Cd4HgSeTe4 [Imm2] was studied in PET-OMAD-S (machine-learned potential), where its unit cell volume equals 661.5 Å³ and its number of formula units Z equals 2.
Within GFN1-xTB (tight binding), In2B2Al3As7 [R3m] is found to have a unit cell volume (hexagonal axes) of 853.0 Å³ and a number of formula units Z of 3.
Within PBEsol, ScGa2Al2N5 (scandium gallium aluminum nitride) [R3m] is found to have a unit cell volume (hexagonal axes) of 346.9 Å³, a number of atoms in the cell of 30 and a volume per atom of 11.56 Å³.
Li2Mn2(SO4)3 [C2/c] was studied in r2SCAN+U, where its unit cell volume equals 919.6 Å³, its number of formula units Z equals 4 and its volume per atom equals 12.10 Å³.
Within PBE+U, Ag2InCrF7 (silver indium chromium fluoride) [Imma] is found to have a unit cell volume (44 atoms) of 688.6 Å³.
Within rVV10, TaS2 (tantalum sulfide) [R-3m] is found to have a unit cell volume (hexagonal axes, Z = 3) of 183.1 Å³ and a volume per atom of 20.35 Å³.
Within r²SCAN, Sc2BC2 [I4/mmm] is found to have a unit cell volume (10 atoms) of 118.4 Å³.
3C-SiC [F-43m] was studied in PET-MAD-S 1.6 (machine-learned potential), where its unit cell volume equals 82.76 Å³ and its number of formula units Z equals 4.